Within HSE06, a neutral Ga antisite on the Zn site (site 1 of 3) in Ba$_2$Ga$_3$GeZn$_4$ (#21) (supercell size: 30 atoms) is found to have a DOS near E$_F$ (about ±0.4 eV) of 0.344 states/eV per atom. Cu5Ge (Cmmm) was studied in v2-sregTM, where its DOS near E$_F$ (about ±0.4 eV) equals 0.322 states/eV per atom.